Calculated properties

[r2SCAN] Sc4Pd3Pt2 (space group C2/m): ħω_p = 3.78 eV, Fermi velocity v_F (rms) = 4.31 ×10⁵ m/s, product of resistivity and mean free path = 16.1 ×10⁻¹⁶ Ω m², lowest free-carrier plasma energy = 3.41 eV, maximum plasma energy ħω_p = 4.37 eV, product of resistivity and electron mean free path along the most favourable axis = 12.5 ×10⁻¹⁶ Ω m²
[PBEsol] YZnNiSn2 (space group I-4m2, no. 119), in the YZnNiGe2 lattice: lowest zone-centre optic mode frequency (negative when imaginary) = -66.98 cm-1
[r2SCAN] AgAl(SeO4)2 (space group C2/m, no. 12): stiffness matrix element C11 = 99.4 GPa, stiffness matrix element C12 = 54.0 GPa, stiffness matrix element C13 = 27.6 GPa, stiffness matrix element C22 = 206 GPa, stiffness matrix element C23 = 39.9 GPa, stiffness matrix element C33 = 66.2 GPa
[r²SCAN+U] CoSb2O4 (space group P42/m), (210) surface, ending in half a plane of Co over SbO2: surface formation energy = 0.52 J/m2
[r2SCAN] Sr2AcReO6 (space group P-1, no. 2): electron effective mass for density of states calculations = 1.7 m₀, CB effective density of states at 300 K = 5.7e+19 cm^-3, E(next same-spin CB) − E(lowest CB) = 0.60 eV, effective hole mass = 4.9 m₀, density of states effective mass of holes = 5.6 m₀, effective density of states in the valence band at 300 K = 3.3e+20 cm^-3
[r²SCAN+U] Mg2Mn3O8 (space group C2/m): G = 51 GPa, Young's modulus E = 136 GPa
[r²SCAN+rVV10] YbOCl (space group R-3m, no. 166): stiffness matrix element C11 = 142 GPa, stiffness matrix element C12 = 49.6 GPa, stiffness matrix element C13 = 15.9 GPa, stiffness matrix element C33 = 42.6 GPa, stiffness matrix element C44 = 10.6 GPa, stiffness matrix element C14 = 1.5 GPa
[r2SCAN] Rb2In7Bi (space group P-4m2, no. 115): resistivity–mean free path product along the worst axis = 129 ×10⁻¹⁶ Ω m²